orthorhombic ScAlN$_2$(010) [wurtzite (10-10)] with a cubic MgSe(100) overlayer was studied in r2SCAN+rVV10, where its work of separation per unit area equals 1.39 J/m2, its shortest interfacial contact distance equals 2.05 angstrom and its interface dipole Δ equals 0.92 eV.